We ran r²SCAN+rVV10 on monoclinic NiPtBi₄ (P2/m) and found that its volume of the unit cell (Z = 1) is 153.7 Å³.
We ran DFT-PBEsol on orthorhombic cesium triiodide (CsI₃) (Pnma) and found that its volume of the unit cell (16 atoms) is 743.8 Å³.
When Mo2Te3Se (P3m1) is calculated with rev-vdW-DF2, the volume of the unit cell is 144.4 Å³ and the number of formula units Z is 1.
We ran DFT-r2SCAN on SbPO4 (I41/amd) and found that its volume of the unit cell is 300.7 Å³, its number of atoms in the cell is 24 and its volume per atom is 12.53 Å³.
When triclinic NiAl₆ (P-1) is calculated with DFT-PBEsol, the volume of the unit cell (Z = 1) is 107.1 Å³.
When trigonal CdSiN₂ (P3m1) is calculated with PET-OMAD-S (machine-learned potential), the volume of the unit cell (4 atoms) is 48.13 Å³.
When monoclinic ScAs₃Se₆ (C2/m) is calculated with r²SCAN+rVV10, the volume of the unit cell is 951.2 Å³ and the number of atoms in the cell is 40.
We ran DFT-r2SCAN on Ca2Ge (Fm-3m) and found that its volume of the unit cell is 368.9 Å³, its number of formula units Z is 4 and its volume per atom is 30.74 Å³.
We ran DFT-PBEsol on orthorhombic Ir₃SiO₈ (Immm) and found that its volume of the unit cell is 237.5 Å³, its number of atoms in the cell is 24 and its volume per atom is 9.897 Å³.
When CdSn4Te5 (I4/mmm) is calculated with rMS-RPBEl, the volume of the unit cell is 623.3 Å³ and the number of atoms in the cell is 20.
We ran DFT-r2SCAN on monoclinic Ca₂Fe₂As₂N (C2/m) and found that its volume of the unit cell is 248.5 Å³ and its number of atoms in the cell is 14.
When cubic perovskite strontium titanate is calculated with PET-OMat-S (machine-learned potential), the volume of the unit cell (5 atoms) is 61.29 Å³.
We ran DFT-PBEsol on tetragonal Li₂ScInO₄ (I-4m2) and found that its volume of the unit cell is 167.5 Å³ and its number of atoms in the cell is 16.
We ran PET-OMAD-S (machine-learned potential) on cubic Ba₂LuVO₆ (Fm-3m) and found that its volume of the unit cell is 543.8 Å³, its number of atoms in the cell is 40 and its volume per atom is 13.59 Å³.
We ran DFT-PBEsol on orthorhombic PbGeSSe (Pmc2₁) and found that its volume of the unit cell (8 atoms) is 187.8 Å³ and its volume per atom is 23.47 Å³.
We ran DFT-r2SCAN on tetragonal BaTi₂OTe₂ (P4/mmm) and found that its volume of the unit cell (6 atoms) is 141.2 Å³.
We ran DFT-PBE on CsCl-type MgAu and found that its volume of the unit cell is 36.05 Å³ and its number of formula units Z is 1.
We ran DFT-PBE on cubic neodymium monosulfide (NdS) (Fm-3m) and found that its volume of the unit cell is 193.4 Å³, its number of formula units Z is 4 and its volume per atom is 24.18 Å³.
When hexagonal AcIr₃Ga₂ (P6/mmm) is calculated with DFT-r2SCAN, the volume of the unit cell (Z = 1) is 108.9 Å³.
We ran DFT-r2SCAN on trigonal TiSiC₂ (P3m1) and found that its volume of the unit cell (Z = 1) is 46.67 Å³ and its volume per atom is 11.67 Å³.
We ran PET-OMat-S+D3(BJ) (machine-learned potential) on SnGeSb4Se8 (Cm) and found that its volume of the unit cell is 732.5 Å³ and its number of formula units Z is 2.
When tetragonal lanthanum phosphate (LaPO₄) (I4₁/amd) is calculated with PET-OMAD-S (machine-learned potential), the volume of the unit cell is 333.4 Å³ and the number of atoms in the cell is 24.
We ran DFT-r2SCAN on hexagonal CuAuO₂ (P6₃/mmc) and found that its volume of the unit cell (8 atoms) is 93.70 Å³.
We ran rev-vdW-DF2 on CdCl2-type cobalt chloride and found that its volume of the unit cell (hexagonal axes) is 180.7 Å³, its number of atoms in the cell is 9 and its volume per atom is 20.08 Å³.